| Crystal | Space group | Method | Result |
|---|---|---|---|
| CoC4N2H4Cl2 | Cmmm | r2SCAN+rVV10 | principal EFG component V_zz at the Co site 11.1 ×10²¹ V/m²; EFG asymmetry parameter η at the Co site 0.95; Co NQCC (absolute value) 113 MHz; highest nuclear quadrupole resonance frequency of cobalt 21.8 MHz; principal EFG component V_zz at the C site 3.06 ×10²¹ V/m²; EFG asymmetry parameter η at the C site 0.88 |
| Na2PuSnS4 | P2/m | DFT (r2SCAN) | principal EFG component V_zz at the Sn site 1.43 ×10²¹ V/m²; EFG asymmetry parameter η at the Sn site 0.26 |
| CaScZn17 | R3m | DFT (r2SCAN) | principal EFG component V_zz at the Ca site 0.17 ×10²¹ V/m²; EFG asymmetry parameter η at the Ca site 0.00; Ca NQCC (absolute value) 0.171 MHz; highest nuclear quadrupole resonance frequency of calcium 0.037 MHz; principal EFG component V_zz at the Sc site -0.13 ×10²¹ V/m²; EFG asymmetry parameter η at the Sc site 0.00 |
| Cs3Tl3VI8 | R-3m | r2SCAN+U+rVV10 | principal EFG component V_zz at the Cs site 5.63 ×10²¹ V/m²; EFG asymmetry parameter η at the Cs site 0.52; Cs NQCC (absolute value) 0.467 MHz; highest nuclear quadrupole resonance frequency of cesium 0.097 MHz; principal EFG component V_zz at the Tl site -6.85 ×10²¹ V/m²; EFG asymmetry parameter η at the Tl site 0.76 |
| Mg2Ir3Zn3 | Amm2 | DFT (r2SCAN) | principal EFG component V_zz at the Mg site -2.56 ×10²¹ V/m²; EFG asymmetry parameter η at the Mg site 0.40; Mg NQCC (absolute value) 12.3 MHz; highest nuclear quadrupole resonance frequency of magnesium 3.59 MHz |
| Mg2Si2As3P | C2 | DFT (r2SCAN) | principal EFG component V_zz at the Mg site 1.23 ×10²¹ V/m²; EFG asymmetry parameter η at the Mg site 0.17; Mg NQCC (absolute value) 5.92 MHz; highest nuclear quadrupole resonance frequency of magnesium 1.77 MHz; principal EFG component V_zz at the Si site 0.37 ×10²¹ V/m²; EFG asymmetry parameter η at the Si site 0.86 |
| Rh2CuSi | P4/mmm | DFT (r2SCAN) | principal EFG component V_zz at the Rh site 0.18 ×10²¹ V/m²; EFG asymmetry parameter η at the Rh site 0.00; principal EFG component V_zz at the Cu site 2.37 ×10²¹ V/m²; EFG asymmetry parameter η at the Cu site 0.00; Cu NQCC (absolute value) 12.6 MHz; highest nuclear quadrupole resonance frequency of copper 6.29 MHz |
| Rh6In2C | P4/mmm | DFT (r2SCAN) | principal EFG component V_zz at the In site 0.51 ×10²¹ V/m²; EFG asymmetry parameter η at the In site 0.00; In NQCC (absolute value) 9.45 MHz; highest nuclear quadrupole resonance frequency of indium 1.57 MHz; principal EFG component V_zz at the C site 0.02 ×10²¹ V/m² |
| Y2Ni3 | Cmce | DFT (r2SCAN) | principal EFG component V_zz at the Y site 4.15 ×10²¹ V/m²; EFG asymmetry parameter η at the Y site 0.77 |
| FeNi9Ga2 | P4/mmm | DFT (r2SCAN) | principal EFG component V_zz at the Fe site 0.66 ×10²¹ V/m²; EFG asymmetry parameter η at the Fe site 0.00; principal EFG component V_zz at the Ga site 0.08 ×10²¹ V/m²; EFG asymmetry parameter η at the Ga site 0.00; Ga NQCC (absolute value) 0.317 MHz; highest nuclear quadrupole resonance frequency of gallium 0.158 MHz |
| Sr2Pd | C2/m | r2SCAN+rVV10 | principal EFG component V_zz at the Pd site -5.49 ×10²¹ V/m²; EFG asymmetry parameter η at the Pd site 0.69; Pd NQCC (absolute value) 87.6 MHz; highest nuclear quadrupole resonance frequency of palladium 24.4 MHz |
| Sc2VNi9 | P4/mmm | DFT (r2SCAN) | principal EFG component V_zz at the Sc site -0.02 ×10²¹ V/m²; principal EFG component V_zz at the V site -0.70 ×10²¹ V/m²; EFG asymmetry parameter η at the V site 0.00; V NQCC (absolute value) 0.878 MHz; highest nuclear quadrupole resonance frequency of vanadium 0.188 MHz |
| CrNiAs2 | Pnnm | DFT (r2SCAN) | principal EFG component V_zz at the Cr site 2.00 ×10²¹ V/m²; EFG asymmetry parameter η at the Cr site 0.53; Cr NQCC (absolute value) 7.25 MHz; highest nuclear quadrupole resonance frequency of chromium 3.79 MHz; principal EFG component V_zz at the Ni site 1.89 ×10²¹ V/m²; EFG asymmetry parameter η at the Ni site 0.35 |
| Ti2InS | R3m | DFT (r2SCAN) | principal EFG component V_zz at the In site -19.7 ×10²¹ V/m²; EFG asymmetry parameter η at the In site 0.00; In NQCC (absolute value) 368 MHz; highest nuclear quadrupole resonance frequency of indium 61.3 MHz; principal EFG component V_zz at the S site 0.29 ×10²¹ V/m²; EFG asymmetry parameter η at the S site 0.00 |
| C25H32F6NO2PRu | P1 | r2SCAN+rVV10 | principal EFG component V_zz at the N site -7.16 ×10²¹ V/m²; EFG asymmetry parameter η at the N site 0.22; N NQCC (absolute value) 3.54 MHz; highest nuclear quadrupole resonance frequency of nitrogen 2.85 MHz; principal EFG component V_zz at the Ru site 5.77 ×10²¹ V/m²; EFG asymmetry parameter η at the Ru site 0.55 |
| TlMnAlF6 | Imma | r2SCAN+U | principal EFG component V_zz at the Tl site -4.75 ×10²¹ V/m²; EFG asymmetry parameter η at the Tl site 0.33; principal EFG component V_zz at the Mn site 3.20 ×10²¹ V/m²; EFG asymmetry parameter η at the Mn site 0.50; Mn NQCC (absolute value) 25.5 MHz; highest nuclear quadrupole resonance frequency of manganese 7.32 MHz |
| LaCe2YS4 | P2/m | DFT (r2SCAN) | principal EFG component V_zz at the La site -1.67 ×10²¹ V/m²; EFG asymmetry parameter η at the La site 0.57; La NQCC (absolute value) 8.33 MHz; highest nuclear quadrupole resonance frequency of lanthanum 1.72 MHz; principal EFG component V_zz at the Y site 0.52 ×10²¹ V/m²; EFG asymmetry parameter η at the Y site 0.65 |
| CaInSn | P21/c | DFT (r2SCAN) | principal EFG component V_zz at the Ca site -1.20 ×10²¹ V/m²; EFG asymmetry parameter η at the Ca site 0.53; Ca NQCC (absolute value) 1.18 MHz; highest nuclear quadrupole resonance frequency of calcium 0.246 MHz; principal EFG component V_zz at the In site -3.65 ×10²¹ V/m²; EFG asymmetry parameter η at the In site 0.61 |
| C16H8Cl2CuN2O4 | P21 | r2SCAN+rVV10 | principal EFG component V_zz at the Cu site -3.56 ×10²¹ V/m²; EFG asymmetry parameter η at the Cu site 0.61; Cu NQCC (absolute value) 19.0 MHz; highest nuclear quadrupole resonance frequency of copper 10.1 MHz |
| YCo2In | Pmma | DFT (r2SCAN) | principal EFG component V_zz at the Y site 4.69 ×10²¹ V/m²; EFG asymmetry parameter η at the Y site 0.70; principal EFG component V_zz at the In site 5.05 ×10²¹ V/m²; EFG asymmetry parameter η at the In site 0.09; In NQCC (absolute value) 94.3 MHz; highest nuclear quadrupole resonance frequency of indium 15.7 MHz |
| Fe2HfSnO6 | P1 | r2SCAN+U | principal EFG component V_zz at the Hf site 6.87 ×10²¹ V/m²; EFG asymmetry parameter η at the Hf site 0.66; Hf NQCC (absolute value) 560 MHz; highest nuclear quadrupole resonance frequency of hafnium 114 MHz; principal EFG component V_zz at the Sn site 3.43 ×10²¹ V/m²; EFG asymmetry parameter η at the Sn site 0.76 |
| YbBi2O4Br | P4/mmm | DFT (r2SCAN) | principal EFG component V_zz at the Bi site -24.9 ×10²¹ V/m²; EFG asymmetry parameter η at the Bi site 0.00; Bi NQCC (absolute value) 254 MHz; highest nuclear quadrupole resonance frequency of bismuth 42.3 MHz; principal EFG component V_zz at the O site 5.78 ×10²¹ V/m²; EFG asymmetry parameter η at the O site 0.88 |
| Tl2Sn2Se3 | C2/m | r2SCAN+rVV10 | principal EFG component V_zz at the Tl site -8.98 ×10²¹ V/m²; EFG asymmetry parameter η at the Tl site 0.31; principal EFG component V_zz at the Sn site -14.1 ×10²¹ V/m²; EFG asymmetry parameter η at the Sn site 0.01 |
| Na2PbRh2O6 | C2/m | DFT (r2SCAN) | principal EFG component V_zz at the Rh site -2.11 ×10²¹ V/m²; EFG asymmetry parameter η at the Rh site 0.72 |